Simulation summary

crystal  symmetry  method  remark  result
orthorhombic PbSiGe2  Pmm2  LDA  -  unit cell volume 101.2 Å³; number of atoms in the cell 4
Ba(OH)2·H2O  Cm  r2SCAN+rVV10  -  conventional cell volume (16 atoms) 160.0 Å³
cubic Fe4MoTi  F-43m  r2SCAN  -  unit-cell volume (Z = 4) 314.6 Å³
tetragonal RuMo2  I4/mmm  HSEsol  -  unit cell volume (Z = 2) 87.85 Å³
rhombohedral GaScN2  R-3m  PET-OMat-S (machine-learned potential)  -  volume of the conventional unit cell (hexagonal axes) 128.0 Å³; number of atoms in the cell 12; volume per atom 10.67 Å³
Nb3Au  P4/mmm  r2SCAN  -  unit cell volume (Z = 1) 71.33 Å³
γ-P3N5  -  PBEsol  -  unit cell volume 149.1 Å³; number of atoms in the cell 16; volume per atom 9.319 Å³
Pb4CdSnTe6  P-3m1  N12  -  unit cell volume (12 atoms) 389.7 Å³
monoclinic PbGeSb2TeSe4  Cm  r2SCAN  -  cell volume V (18 atoms) 541.9 Å³
LiCu3Si  P4/nmm  r2SCAN  -  volume of the conventional unit cell 230.8 Å³; number of formula units Z 4
SiAs  P63/mmc  r2SCAN+rVV10  -  cell volume V (8 atoms) 183.5 Å³; volume per atom 22.94 Å³
tetragonal AuZn5Pt2  I4/mmm  PET-OMAD-S (machine-learned potential)  -  cell volume (Z = 2) 229.8 Å³
LaCu2  P6/mmm  PBEsol  -  unit cell volume 59.48 Å³; number of formula units Z 1
orthorhombic PtK2Se2  Immm  r2SCAN+rVV10  -  cell volume V (Z = 2) 263.9 Å³
full-Heusler Ru2TiGe  -  PBEsol  -  volume of the conventional unit cell (Z = 4) 217.4 Å³; volume per atom 13.59 Å³
tetragonal Sn3LiSe4  I4/mmm  r2SCAN+rVV10  -  unit-cell volume (Z = 2) 392.3 Å³; volume per atom 24.52 Å³
TiWRuNi  F-43m  PBEsol  -  conventional cell volume 221.4 Å³; number of atoms in the cell 16; volume per atom 13.83 Å³
trigonal PdNi2O6  P-31m  r2SCAN+rVV10  -  unit cell volume 91.80 Å³; number of atoms in the cell 9; volume per atom 10.20 Å³
monoclinic AgLa2As2O  C2/m  SevenNet-0 (machine-learned potential)  doubtful: it relaxed to a cell whose proportions differ from the given one's by over 8%  unit cell volume (24 atoms) 556.2 Å³
La3Ru2Ge3  C2/m  r2SCAN  -  unit-cell volume 378.2 Å³; number of formula units Z 2; volume per atom 23.64 Å³
triclinic WSe3Cl  P-1  r2SCAN+rVV10  -  unit cell volume (Z = 2) 231.6 Å³
cubic Zn3Ge  Pm-3m  PBEsol  -  unit cell volume (4 atoms) 61.74 Å³
tetragonal Al8Cu4Y  I4/mmm  r2SCAN  -  volume of the conventional unit cell 389.0 Å³; number of formula units Z 2
monoclinic CdNa2Ge2S6  Cc  revTPSS  -  cell volume 1088 Å³; number of formula units Z 4